With DFT-r2SCAN, we obtain for Ti$_5$Sn$_3$O (titanium tin oxide) [P6$_3$/mcm] a n(O 2p) per atom summed over filled states of 5.0 and an O 2p-band center vs. E$_F$ (occupied states) of -6.63 eV.
Calculations on Sr$_3$Rh$_2$Ga intermetallic [Pnma] with DFT-r2SCAN yield a n(Rh 4d) per atom summed over filled states of 8.9, a Rh 4d-band center vs. E$_F$ (occupied states) of -1.74 eV, a n(Ga 4s) per atom summed over filled states of 1.5, a Ga 4s-band center vs. E$_F$ (occupied states) of -6.62 eV, a n(Ga 4p) per atom summed over filled states of 2.3 and a Ga 4p-band center vs. E$_F$ (occupied states) of -2.53 eV.
Calculations on SrSbO$_2$F [P2$_1$/m] with DFT-r2SCAN yield a n(Sb 5s) per atom summed over filled states of 1.5, a normalized first moment of the occupied Sb 5s projected density of states about the VBM of -6.43 eV, a n(Sb 5p) per atom summed over filled states of 1.6, a normalized first moment of the occupied Sb 5p projected density of states about the VBM of -3.42 eV, a n(O 2p) per atom summed over filled states of 5.1 and a normalized first moment of the occupied O 2p projected density of states about the VBM of -2.96 eV.
Calculations on C$_{15}$H$_{17}$CuN$_5$O [P2$_1$] with r2SCAN+rVV10 yield a n(Cu 3d) per atom summed over filled states of 9.3, a normalized first moment of the occupied Cu 3d projected density of states about the VBM of -2.51 eV, a n(C 2p) per atom summed over filled states of 2.8, a normalized first moment of the occupied C 2p projected density of states about the VBM of -5.90 eV, a n(O 2p) per atom summed over filled states of 4.7 and a normalized first moment of the occupied O 2p projected density of states about the VBM of -4.43 eV.
With DFT-r2SCAN, we obtain for RbZn(SO4)Cl [P21/c] a n(Cl 3p) per atom summed over filled states of 5.7, a normalized first moment of the occupied Cl 3p projected density of states about the VBM of -0.76 eV, a n(O 2p) per atom summed over filled states of 5.0 and a normalized first moment of the occupied O 2p projected density of states about the VBM of -2.76 eV.
Calculations on Y5RuAg2 [Pbam] with DFT-r2SCAN yield a n(Y 4d) per atom summed over filled states of 2.0, an Y 4d-band center vs. E$_F$ (occupied states) of -1.53 eV, a n(Ru 4d) per atom summed over filled states of 7.5, a Ru 4d-band center vs. E$_F$ (occupied states) of -1.96 eV, a n(Ag 4d) per atom summed over filled states of 9.7 and an Ag 4d-band center vs. E$_F$ (occupied states) of -5.24 eV.
With DFT-r2SCAN, we obtain for jalpaite Ag$_3$CuS$_2$ a n(Ag 4d) per atom summed over filled states of 9.8, a normalized first moment of the occupied Ag 4d projected density of states about the VBM of -4.04 eV, a n(Cu 3d) per atom summed over filled states of 9.7, a normalized first moment of the occupied Cu 3d projected density of states about the VBM of -2.49 eV, a n(S 3p) per atom summed over filled states of 4.9 and a normalized first moment of the occupied S 3p projected density of states about the VBM of -3.69 eV.
With r2SCAN+rVV10, we obtain for C$_{13}$H$_{13}$BrO$_3$ [Cc] a n(Br 4p) per atom summed over filled states of 5.0 and a normalized first moment of the occupied Br 4p projected density of states about the VBM of -2.35 eV.
Calculations on Rb2IrBr2Cl4 [I4/mmm] with r2SCAN+rVV10 yield a n(Rb 4p) per atom summed over filled states of 6.0, a Rb 4p-band center vs. E$_F$ (occupied states) of -9.47 eV, a n(Ir 5d) per atom summed over filled states of 7.2, an Ir 5d-band center vs. E$_F$ (occupied states) of -2.92 eV, a n(Br 4p) per atom summed over filled states of 5.3 and a Br 4p-band center vs. E$_F$ (occupied states) of -2.13 eV.
Calculations on CsLaHgS3 [Cmcm] with r2SCAN+rVV10 yield a n(Cs 5p) per atom summed over filled states of 6.0, a normalized first moment of the occupied Cs 5p projected density of states about the VBM of -7.43 eV, a n(La 5d) per atom summed over filled states of 1.8, a n(La 4f) per atom summed over filled states of 0.2, a normalized first moment of the occupied La 4f projected density of states about the VBM of -0.72 eV and a n(Hg 5d) per atom summed over filled states of 9.9.
Calculations on Hg$_3$As$_2$Br$_2$ [P$\bar{1}$] with r2SCAN+rVV10 yield a n(Hg 5d) per atom summed over filled states of 9.9, a normalized first moment of the occupied Hg 5d projected density of states about the VBM of -6.82 eV, a n(As 4s) per atom summed over filled states of 1.8, a normalized first moment of the occupied As 4s projected density of states about the VBM of -10.46 eV, a n(As 4p) per atom summed over filled states of 3.7 and a normalized first moment of the occupied As 4p projected density of states about the VBM of -2.74 eV.
With DFT-r2SCAN, we obtain for CeNiRu2B2 [Cmmm] a n(Ru 4d) per atom summed over filled states of 7.2, a Ru 4d-band center vs. E$_F$ (occupied states) of -2.84 eV, a n(B 2p) per atom summed over filled states of 2.4 and a B 2p-band center vs. E$_F$ (occupied states) of -3.87 eV.
With DFT-r2SCAN, we obtain for U$_2$Rh$_2$Sn intermetallic [P4/mbm] a n(Sn 5s) per atom summed over filled states of 1.3, a Sn 5s-band center vs. E$_F$ (occupied states) of -7.71 eV, a n(Sn 5p) per atom summed over filled states of 2.4 and a Sn 5p-band center vs. E$_F$ (occupied states) of -2.92 eV.
With DFT-r2SCAN, we obtain for Co$_{19}$Ge$_{12}$ (cobalt germanide) [P1] a n(Co 3d) per atom summed over filled states of 7.9, a Co 3d-band center vs. E$_F$ (occupied states) of -2.24 eV, a n(Ge 4s) per atom summed over filled states of 1.5, a Ge 4s-band center vs. E$_F$ (occupied states) of -9.56 eV, a n(Ge 4p) per atom summed over filled states of 3.0 and a Ge 4p-band center vs. E$_F$ (occupied states) of -4.32 eV.
Calculations on Ca8NiAu2 [C2/m] with DFT-r2SCAN yield a n(Ni 3d) per atom summed over filled states of 9.2, a Ni 3d-band center vs. E$_F$ (occupied states) of -1.71 eV, a n(Au 5d) per atom summed over filled states of 9.9 and an Au 5d-band center vs. E$_F$ (occupied states) of -4.95 eV.
Calculations on RbCoFe$_2$Br$_8$ (rubidium cobalt iron bromide) [P1] with r2SCAN+U+rVV10 yield a n(Br 4p) per atom summed over filled states of 5.5 and a normalized first moment of the occupied Br 4p projected density of states about the VBM of -2.30 eV.